* Ca$_3$Cu$_8$Pd (R3m): r2SCAN meta-GGA unscreened Drude plasma energy 4.11 eV, lowest principal unscreened plasma frequency 3.90 eV, lowest bulk plasmon energy 9.35 eV, negative of the ratio of the real to the imaginary part of the permittivity at 633 nm 0.64, solar absorptance at zero transmittance 31 %, daylight transmission at 10 nm thickness 35 %
* Cu$_2$Ni$_3$Si$_2$ (R$\bar{3}$m): r2SCAN meta-GGA unscreened Drude plasma energy 5.70 eV, lowest principal unscreened plasma frequency 4.30 eV, lowest bulk plasmon energy 17.94 eV, negative of the ratio of the real to the imaginary part of the permittivity at 633 nm 0.14, solar absorptance at zero transmittance 39 %, daylight transmission at 10 nm thickness 33 %
* Ba$_2$Ga$_3$Rh (P6$_3$/mmc): r2SCAN meta-GGA unscreened Drude plasma energy 3.59 eV, lowest principal unscreened plasma frequency 3.47 eV, lowest bulk plasmon energy 11.24 eV, negative of the ratio of the real to the imaginary part of the permittivity at 633 nm 0.13, solar absorptance at zero transmittance 45 %, daylight transmission at 10 nm thickness 37 %
* IrMg$_4$Ni (P4/mmm): r2SCAN meta-GGA unscreened Drude plasma energy 4.91 eV, lowest principal unscreened plasma frequency 4.85 eV, lowest bulk plasmon energy 13.71 eV, negative of the ratio of the real to the imaginary part of the permittivity at 633 nm 0.16, solar absorptance at zero transmittance 40 %, daylight transmission at 10 nm thickness 29 %